DFT results

Calculations on RbKGa₂Cl₈ (R3̄, No. 148) with r²SCAN+rVV10 yield a first-neighbor distance r(Ga–Cl) of 2.18 Å, a first-neighbor distance r(K–Cl) of 3.14 Å and a first-neighbor distance r(Rb–Cl) of 3.45 Å.

With DFT-r2SCAN, we obtain for SrYIrO₆ (P3̄1c, No. 163) a first-neighbor distance r(Ir–O) of 1.90 Å, a first-neighbor distance r(Y–O) of 2.24 Å and a first-neighbor distance r(Sr–O) of 2.52 Å.

Calculations on Ba₂Pd₄AgGe₃ (P4̄m2, No. 115) with DFT-r2SCAN yield a first-neighbor distance r(Pd–Ge) of 2.55 Å, a first-neighbor distance r(Pd–Ag) of 2.70 Å and a first-neighbor distance r(Ba–Pd) of 3.39 Å.

Calculations on Cs₆PdBi₂ (R3̄m, No. 166) with r²SCAN+rVV10 yield a first-neighbor distance r(Pd–Bi) of 2.77 Å, a first-neighbor distance r(Cs–Bi) of 3.75 Å and a first-neighbor distance r(Cs–Pd) of 3.84 Å.

With DFT-r2SCAN, we obtain for Ba3Mg4Ge4 (Immm) a shortest Ge–Ge distance of 2.64 Å, a first-neighbor distance r(Mg–Ge) of 2.85 Å and a first-neighbor distance r(Ba–Ge) of 3.37 Å.

With DFT-r2SCAN, we obtain for Ba₂CaAg₃Sn₄ (P4̄m2, No. 115) a first-neighbor distance r(Ag–Sn) of 2.77 Å, a first-neighbor distance r(Ca–Sn) of 3.08 Å and a first-neighbor distance r(Ba–Ag) of 3.65 Å.

Calculations on Gd2Co7-type Pr₂Ni₇ with DFT-r2SCAN yield a shortest Ni–Ni distance of 2.43 Å and a first-neighbor distance r(Pr–Ni) of 2.87 Å.

With r²SCAN+rVV10, we obtain for MnPtS₄ (C2/m, No. 12) a first-neighbor distance r(Mn–S) of 2.35 Å and a first-neighbor distance r(Pt–S) of 2.38 Å.

Calculations on In₂Ga₃Bi₂ (C2/m, No. 12) with r²SCAN+rVV10 yield a shortest Ga–Ga distance of 2.62 Å, a first-neighbor distance r(In–Ga) of 2.94 Å and a first-neighbor distance r(Ga–Bi) of 3.04 Å.

Calculations on ZrGaSn (Cmcm, No. 63) with DFT-r2SCAN yield a shortest Ga–Ga distance of 2.57 Å, a shortest Sn–Sn distance of 2.88 Å and a first-neighbor distance r(Zr–Ga) of 2.94 Å.

With r²SCAN+rVV10, we obtain for ordered SnI₁.₅Br₀.₅ (P3̄m1, No. 164) a first-neighbor distance r(Sn–Br) of 3.01 Å and a first-neighbor distance r(Sn–I) of 3.18 Å.

With DFT-r2SCAN, we obtain for V3FePt6 (P21/m) a first-neighbor distance r(Fe–Pt) of 2.64 Å, a first-neighbor distance r(V–Pt) of 2.65 Å and a shortest Pt–Pt distance of 2.70 Å.

With DFT-r2SCAN, we obtain for AlSnP₁₄ (Pnma, No. 62) a shortest P–P distance of 2.20 Å, a first-neighbor distance r(Al–P) of 2.41 Å and a first-neighbor distance r(Sn–P) of 2.67 Å.

With r²SCAN+rVV10, we obtain for NaP₁₅ (P1̄, No. 2) a shortest P–P distance of 2.16 Å and a first-neighbor distance r(Na–P) of 2.96 Å.

Calculations on C32H28N2O6S2 (P-1) with r²SCAN+rVV10 yield a first-neighbor distance r(C–H) of 1.08 Å, a first-neighbor distance r(C–O) of 1.21 Å, a shortest C–C distance of 1.37 Å, a first-neighbor distance r(C–N) of 1.37 Å and a first-neighbor distance r(C–S) of 1.71 Å.

With r²SCAN+rVV10, we obtain for K₂DyBiSe₄ (P2/m, No. 10) a first-neighbor distance r(Dy–Se) of 2.88 Å, a first-neighbor distance r(Bi–Se) of 2.94 Å and a first-neighbor distance r(K–Se) of 3.25 Å.

With DFT-r2SCAN, we obtain for cooperite (platinum(II) sulfide) a first-neighbor distance r(Pt–S) of 2.32 Å.

With DFT-r2SCAN, we obtain for Ti₃Fe₈In (R3m, No. 160) a shortest Fe–Fe distance of 2.41 Å, a first-neighbor distance r(Ti–Fe) of 2.81 Å and a first-neighbor distance r(Fe–In) of 2.85 Å.

With DFT-r2SCAN, we obtain for CsPuO₂ (R3̄m, No. 166) a first-neighbor distance r(Pu–O) of 2.40 Å and a first-neighbor distance r(Cs–O) of 3.12 Å.

With r²SCAN+rVV10, we obtain for MgSb₆S₈I₄ (P1̄, No. 2) a first-neighbor distance r(Sb–S) of 2.47 Å, a first-neighbor distance r(Mg–S) of 2.60 Å and a first-neighbor distance r(Sb–I) of 3.03 Å.

Calculations on BaSrNiF₆ (P3̄1c, No. 163) with r²SCAN+U yield a first-neighbor distance r(Ni–F) of 2.02 Å, a first-neighbor distance r(Sr–F) of 2.40 Å and a first-neighbor distance r(Ba–F) of 2.61 Å.

Calculations on ordered Ba₁.₅Sr₀.₅Ga (Pmc2₁, No. 26) with DFT-r2SCAN yield a first-neighbor distance r(Ba–Ga) of 3.35 Å and a first-neighbor distance r(Sr–Ga) of 3.42 Å.

Calculations on Cs3YTa2O8 (P-3m1) with DFT-r2SCAN yield a first-neighbor distance r(Ta–O) of 1.80 Å, a first-neighbor distance r(Y–O) of 2.28 Å and a first-neighbor distance r(Cs–O) of 2.83 Å.

Calculations on Rh₂CdGa (P4/mmm, No. 123) with DFT-r2SCAN yield a first-neighbor distance r(Rh–Ga) of 2.58 Å and a first-neighbor distance r(Rh–Cd) of 2.80 Å.